First-principles data

(0001)-oriented MAX-phase Ta₂GaC surface
functional: the study of adsorption in HSE06 (starting from r2SCAN's structures)
energy of oxygen adsorption with the Heyd–Scuseria–Ernzerhof (HSE06) functional: -2.538 eV